{"formula": "Rb₄(N₃)₃I", "sg": "Im3̄, #204", "xc": "PBEsol, harmonic, at constant volume", "PBEsol harmonic phonon heat capacity CV at 298 K [J/(mol K)]": 270}